Calculated properties

Compound & Symmetry & Case & Theory & Remark & Result \\
\hline
Sn$_2$Ni$_9$Fe & P4/mmm, No. 123 & - & r2SCAN meta-GGA & - & sizes of spin moments (with spin-orbit coupling, Fe) 3.23 μB; net spin moment (with spin-orbit coupling) 6.15 μB per formula unit \\
Ca4InGa3 & Pmm2 & - & r2SCAN meta-GGA & - & unscreened plasma energy of free electrons 4.07 eV; least unscreened plasma energy over polarisations 1.99 eV; lowest plasmon 12.09 eV; plasmonic quality −ε1/ε2 at 633 nm 0.35; sunlight absorbed by an opaque piece 40 %; daylight through a 10 nm film 31 % \\
Pt$_2$PdCs$_2$S$_4$ & Fmmm, No. 69 & - & r²SCAN+rVV10 & - & field gradient Vzz (Cs) -7.18 ×10²¹ V/m²; field gradient's asymmetry (Cs) 0.35; quadrupole coupling size (Cs) 0.595 MHz; highest NQR line (Cs) 0.126 MHz; field gradient Vzz (S) -3.18 ×10²¹ V/m²; field gradient's asymmetry (S) 0.80 \\
Mn3Rh4Sn & I4/mmm & - & r2SCAN meta-GGA & - & net magnetic moment 1.7 μB/atom \\
AlGaPSb & P3m1, No. 156 & applied [0001]–[11$\bar{2}$0] shear of +1.12% & PET-MAD-S 1.6 (machine-learned potential) & - & lowest optical phonon at the zone centre (negative if imaginary) 61.87 cm⁻¹ \\
HfSiO$_4$ & I4$_1$/amd, No. 141 & complex of nitrogen replacing oxygen and yttrium replacing hafnium & HSE06 hybrid DFT & the host may rearrange around N_O–Y_Hf(+1) & net spin moment (charge +1) 1 μB \\
KC3ON4H & C2/c & - & r2SCAN meta-GGA & - & net magnetic moment 0.0 μB/atom \\
PtRh$_2$Mg & P4/mmm, No. 123 & lead replacing magnesium, 1 out of 8 & r2SCAN meta-GGA & - & lattice constant a 3.900 Å; lattice constant c 3.880 Å; mean distance from the doped site to its 12 nearest neighbours 2.795 Å; change in volume per atom 1.627 % \\
CsMnP & P4/nmm & at 600 K & r²SCAN+rVV10 & - & cubic forces at classical thermal displacements percent of harmonic 29; four phonon percent of heat carrying phonons scattering 19; tunnelling percent of conductivity 4 \\
Sn$_6$Ga$_2$Ba & P4/mmm, No. 123 & - & r2SCAN meta-GGA & - & states at Fermi level with spin-orbit coupling 0.46 per eV per atom \\
Tl2TeI4Cl2 & C2/m & - & r²SCAN+rVV10 & - & electron mass (along b) 0.25 m_e; electron mass (at 19° from c) 0.46 m_e; electron mass (at 19° from the normal to the bc plane) 1.0 m_e \\
Zn$_8$Mg$_{19}$N$_{18}$ & P31m, No. 157 & - & r²SCAN with the gap of HSE06, with independent particles & - & film's extinction coefficient k at 193 nm 1.40; film's refractive index n at 193 nm 1.98 \\